Simulation summary

Q: What does GGA-PBE give for YAl3Si (P3m1)?
A: The volume of the conventional unit cell is 106.2 Å³, the number of atoms in the cell is 5 and the volume per atom is 21.23 Å³.

Task: estimate the BEEF-vdW result for CoNiSn₄ (R-3m, no. 166).
Answer: volume of the conventional unit cell (hexagonal axes) 373.4 Å³ and number of formula units Z 3

Q: What does GGA-PBEsol give for In₃GaAs₃Sb (Pmm2, no. 25)?
A: The volume of the conventional unit cell (8 atoms) is 225.3 Å³ and the volume per atom is 28.16 Å³.

Q: What does HISS give for Zn5AgSi (P4/mmm)?
A: The volume of the conventional unit cell is 112.1 Å³ and the number of formula units Z is 1.

Task: estimate the r²SCAN result for FrRbK2OCl2 (I4mm).
Answer: volume of the conventional unit cell (14 atoms) 458.8 Å³ and volume per atom 32.77 Å³

Task: estimate the PET-OMat-S (machine-learned potential) result for ZrSiC₂ (R3m, no. 160).
Answer: volume of the conventional unit cell (hexagonal axes, 12 atoms) 162.6 Å³

Task: estimate the r²SCAN+rVV10 result for Cs4Np3VS8 (R-3m).
Answer: volume of the conventional unit cell (hexagonal axes) 1361 Å³, number of atoms in the cell 48 and volume per atom 28.36 Å³

Q: What does GGA-PBEsol give for SrPd₂BiP (Fmm2, no. 42)?
A: The volume of the conventional unit cell is 425.4 Å³, the number of formula units Z is 4 and the volume per atom is 21.27 Å³.

Q: What does MS1 give for La₃AuAl₃Si₂ (P-62m, no. 189)?
A: The volume of the conventional unit cell is 200.9 Å³, the number of formula units Z is 1 and the volume per atom is 22.32 Å³.

Q: What does PBEsol+SOC give for rock-salt lead monoselenide (Fm-3m, no. 225)?
A: The volume of the conventional unit cell is 225.2 Å³, the number of formula units Z is 4 and the volume per atom is 28.15 Å³.

Q: What does r²SCAN+U give for Fr2CoO3 (C2/m)?
A: The volume of the conventional unit cell is 559.7 Å³ and the number of formula units Z is 4.

Task: estimate the r²SCAN+D3(BJ) result for Hf₄SnSSe₉ (Cm, no. 8).
Answer: volume of the conventional unit cell 755.0 Å³ and number of formula units Z 2

Task: estimate the GGA-PBE result for Ti₅Nb₄Ga (R-3m, no. 166).
Answer: volume of the conventional unit cell (hexagonal axes) 513.9 Å³ and number of formula units Z 3

Task: estimate the r²SCAN result for Rb₂Se₂O₇ (C2/c, no. 15).
Answer: volume of the conventional unit cell (Z = 4) 800.4 Å³

Task: estimate the r²SCAN+rVV10 result for Sr₇Nb₆O₂₁ (R-3, no. 148).
Answer: volume of the conventional unit cell (hexagonal axes, 102 atoms) 1342 Å³

Task: estimate the PET-OMat-S (machine-learned potential) result for Ru4CuAl5 (P4/mmm).
Answer: volume of the conventional unit cell (10 atoms) 135.2 Å³